| compound | space group | case | theory | remark | result |
|---|---|---|---|---|---|
| Mn4NiAl5 | P4/mmm | - | r²SCAN | - | reflectance at 589 nm 48.80 %; refractive index at 589 nm 2.632; extinction coefficient at 589 nm 2.715; refractive index at 193 nm 1.857; extinction coefficient at 193 nm 2.439 |
| Ca4MgZn2 | R-3m | - | r²SCAN | - | resistivity times mean free path along worst axis 27.1 ×10⁻¹⁶ Ω m² |
| Hf4VZn3 | P4/mmm | - | r2SCAN with spin–orbit coupling | - | magnetic anisotropy constant 2.91 MJ/m³; magnetic anisotropy energy 2.6 meV per magnetic atom |
| CdHg3Te4 | R3m | - | GAM | - | lowest optical phonon at the zone centre (negative if imaginary) 18.02 cm⁻¹ |
| Ca2NiO4 | I4/mmm | - | r2SCAN+U | - | wavelength (dip in reflectance) 650 nm; reflectance (dip in reflectance) 15 % |
| Sr2VCl6 | P2_1/c | - | r²SCAN | the magnetic order is undecided | largest atomic moment 2.44 μB; magnetisation 0.15 T; lead of parallel spins over the best other order 0.0 meV per magnetic atom |
| BiSb3Te6 | Cm | at T = 300 K | r2SCAN+rVV10 | - | lattice thermal conductivity within one 100 nm grain (a) 0.37 W/(m K); lattice thermal conductivity within one 100 nm grain (b) 1.3 W/(m K); lattice thermal conductivity within one 100 nm grain (c) 1.2 W/(m K) |
| NaGd(SO4)2·H2O | P3_221 | - | r2SCAN shifted to the HSE06 gap | - | refractive index at long wavelengths 1.56; electronic permittivity 2.45; refractive index at 589 nm 1.57; birefringence at long wavelengths 0.030; birefringence at 589 nm 0.031; Abbe number 100 |
| Mg2Ir2Zn3 | C2/m | - | r²SCAN | - | interband ε2 (0.5 eV) 17; interband ε2 (0.75 eV) 33; interband ε2 (1 eV) 31; interband ε2 (1.25 eV) 27; interband ε2 (1.5 eV) 22; interband ε2 (2 eV) 20 |
| C14H14ClN3O2 | P2_1 | - | r2SCAN with spin–orbit coupling | - | valence spin splitting 0.00 meV; conduction spin splitting 0.00 meV |
| rock-salt lead(II) selenide | Fm-3m | V_Se | r2SCAN+rVV10 with HSE06 band edges | further charges may be stable | transition level above valence band (+2/+1) 0.39 eV; transition level below conduction band (+2/+1) 0.33 eV; transition level above valence band (+1/0) 0.40 eV; transition level below conduction band (+1/0) 0.32 eV |
| C11H17NO9Zn | P1 | - | r2SCAN+rVV10 | - | gap slope with pressure -67.8 meV/GPa; calculated gap slope with log volume 1.28 eV; calculated least direct gap slope with log volume 0.97 eV; hydrostatic bulk modulus 18.9 GPa |
| amorphous Ni45Hf31P24 | - | - | r²SCAN | a learned potential made the glass; this method failed its lab check | total thermal conductivity at 300 K 3.37 W/(m K); electronic thermal conductivity at 300 K 2.94 W/(m K); vibrational thermal conductivity at 300 K 0.43 W/(m K) |
| Ti2TaCu6 | P6/mmm | at a pressure of 6 GPa | r²SCAN | - | lattice constant a 7.244 Å; lattice constant c 2.529 Å; density 9.506 g/cm³; mean distance to the nearest neighbour 2.436 Å; shortest distance from Cu to its first shell of neighbours 2.389 Å; longest distance from Cu to its first shell of neighbours 2.737 Å |
| Mn3GaC | Pm-3m | - | r²SCAN | - | colour CIELAB (L*) 75; colour CIELAB (a*) 1; colour CIELAB (b*) 1; colour CIELAB (C*) 2 |
| Na3BP2 | P21/c | Gd on Na's site, site 4e at 0.24 0.07 0.98, in the growth that favours it most | r2SCAN with HSE06 band edges | - | formation energy with Fermi level in mid gap 2.27 eV |
| bixbyite indium sesquioxide | - | Ge_In-Mo_In | r²SCAN | - | binding energy (positive if they attract) (Ge_In(+1) + Mo_In(+3) → Ge_In–Mo_In(+4)) -0.74 eV; binding energy (positive if they attract) (Ge_In(+1) + Mo_In(+2) → Ge_In–Mo_In(+3)) -0.52 eV |
| La2YRu | Pnma | - | r²SCAN | - | mean Bader basin volume (La) 29.8 Å³; mean Bader basin volume (Y) 24.6 Å³; mean Bader basin volume (Ru) 33.8 Å³ |
| LaPd4Al3 | R-3m | - | PET-OMat-S (machine-learned potential) | - | lowest optical phonon at the zone centre (negative if imaginary) 73.23 cm⁻¹ |
| K2PdSe2 | Immm | - | r2SCAN+rVV10 | - | rms displacement along one axis at 0 K (K) 0.064 Å; rms displacement along one axis at 0 K (Pd) 0.039 Å; rms displacement along one axis at 0 K (Se) 0.045 Å |
| LaGa2AlN4 | P3_121 | - | r²SCAN | without LO-TO splitting | top optical phonon 768 cm-1 |
| platinum ditelluride (PtTe2) | Cmcm | - | r2SCAN+rVV10 | - | interband ε2 (3 eV) 11; interband ε2 (5 eV) 7.5 |
| AlVO4 | Cmcm | (110) surface, 9.1 Å film | r²SCAN | - | calculated smallest direct gap 1.402 eV |
| CrPaF6 | I4/mmm | - | r2SCAN+U | - | site moments (Cr) 3.12 μB; site moments (Pa) 0.83 μB |
| Pt5Cu2Al | Pbam | - | r²SCAN | - | states at the Fermi level 0.55 per eV per atom |
| C7H6ClNO3S | P2_1/c | - | r2SCAN+rVV10 shifted to the HSE06 gap | - | refractive index at long wavelengths 1.84; electronic permittivity 3.37; refractive index at 589 nm 1.91; birefringence at long wavelengths 0.256; birefringence at 589 nm 0.287; Abbe number 13 |
| Amm2 BaTiO3(100) on Pm-3m PbTiO3(100) | - | - | r2SCAN+rVV10 with HSE06 band edges | - | valence offset (film less substrate) -0.64 eV; conduction offset (film less substrate) 0.17 eV |
| palmierite-type barium orthovanadate | - | - | HSE06+BSE | - | binding energy of the lowest direct exciton 1.961 eV; energy of the lowest bright exciton 4.025 eV; refractive index at 589 nm with excitons 2.000 |
| CdSeO4·H2O | P2_1/c | at T = 300 K | r²SCAN | - | lattice thermal conductivity 1.6 W/(m K); isotopically pure lattice thermal conductivity 1.6 W/(m K); lattice thermal conductivity in 100 nm grains 1.3 W/(m K); lattice thermal diffusivity 0.69 mm²/s; isochoric heat capacity 2.27 MJ/(m³ K) |
| La2CoGeO6 | P2_1/c | at T = 600 K | r2SCAN+U | - | frequency below which heat is carried (50%) 54 cm-1; frequency below which heat is carried (90%) 256 cm-1 |
| TiNi4Au | F-43m | - | r2SCAN+rVV10 | - | energy of formation -0.31 eV/atom |
| Co3Pd | P-6m2 | ferromagnetic order | GGA-PBEsol | - | net moment 1.38 μB/atom |